Computed values

Co2Ti3Al3 in P4/mmm
functional: PBEsol
ΔE_f: -0.47 eV atom⁻¹

defect chalcopyrite mercury indium selenide
functional: r2SCAN+rVV10
ΔE_f: -0.58 eV atom⁻¹

C₃₄H₃₂N₄O₈Zn₂ in P-1
functional: r2SCAN+rVV10
ΔE_f: -0.26 eV atom⁻¹

MgGa₆Al in P4/mmm
functional: r²SCAN
ΔE_f: 0.02 eV atom⁻¹